DFT (r2SCAN) gives Ba3Ge2O8Sr (P-3m1) a volume of 16.9 Å³/atom.
hybrid DFT (HSE06) predicts that CuNiO2 (C2/m) has a calculated least direct gap of 3.61 eV.
DFT (r2SCAN) predicts that Co3Sc4Zn (P4/mmm) has a unscreened plasma energy of free electrons of 4.64 eV, a lowest plasmon of 13.73 eV, a sunlight absorbed by an opaque piece of 49 %, a daylight through a 10 nm film of 30 %, a width of hyperbolic range of 0.00 eV and a mean interband ε2 from 800 to 2500 nm of 17.
DFT (r2SCAN) predicts that AlInZn2 (R-3m) has a field gradient Vzz (Zn) of -4.05 ×10²¹ V/m², a field gradient's asymmetry (Zn) of 0.00, a quadrupole coupling size (Zn) of 11.9 MHz, a highest NQR line (Zn) of 3.58 MHz, a field gradient Vzz (In) of -9.02 ×10²¹ V/m² and a field gradient's asymmetry (In) of 0.00.
r2SCAN+U+rVV10 gives Cl8Pb2RbV (P2/m) an electron mass (along c) of 27 m_e and an electron mass (along b) of 32 m_e.
r2SCAN + SOC gives holes in BaKO4P (Pnma) (remark: The holes are so heavy that they may hop rather than move in bands, which the calculation assumes) a Seebeck coefficient at 300 K (doping 1e+18 per cm³) of 770 μV/K, a Seebeck coefficient at 300 K (doping 1e+19 per cm³) of 572 μV/K, a Seebeck coefficient at 300 K (doping 1e+20 per cm³) of 374 μV/K and a Seebeck coefficient at 300 K (doping 1e+21 per cm³) of 182 μV/K.
r2SCAN+rVV10 predicts that the interface between Pd(111) and LaGaO3(120) (orthorhombic perovskite structure) (remark: this method failed a lab check: a work of adhesion's change between two substrates) has a work of separation of 1.40 J/m², a work of adhesion (at most twice the metal's surface energy) of 1.40 J/m² and a contact angle of 105 degrees.
DFT (r2SCAN) gives Re2SiTa (Fm-3m) a bulk modulus of 299 GPa.
DFT (r2SCAN) predicts that Sm3NbO4S3 (Pna21) has a field gradient Vzz (Nb) of 13.5 ×10²¹ V/m², a field gradient's asymmetry (Nb) of 0.91, a quadrupole coupling size (Nb) of 105 MHz and a highest NQR line (Nb) of 16.2 MHz.
r2SCAN+U predicts that FeNaO14Os3Y3 (R-3m) has a largest atomic moment of 3.95 μB, a magnetisation of 0.00 T and a lead of parallel spins over the best other order of -191 meV per magnetic atom.
DFT (r2SCAN) predicts that the 119Sn Mössbauer spectrum of InLa12Sn3 (P4/mmm) has a mean isomer shift against CaSnO3 or SnO2 of 1.78 mm/s.
SevenNet-l3i5 (machine-learned potential) gives InPt2Y2 (P4/mbm) (biaxial ε_∥ = +3%, (001) plane) an energy relative to the unstrained cell of 13.30 meV/atom and a mean in-plane stress, positive in tension of 3.174 GPa.